First-principles data

Cs2ZnSiS4 (space group Fddd) / r²SCAN+rVV10 / calculated electronic band gap 3.70 eV
Sc6PtTe2 (space group P-62m) / r²SCAN+SOC / calculated electronic band gap 0.00 eV
HgAl8 (space group I4/mmm) / DFT (LDA) / calculated electronic band gap 0.00 eV
SrMg14VO16 (space group Pmmm) / hybrid DFT (HSE06) / calculated electronic band gap 2.30 eV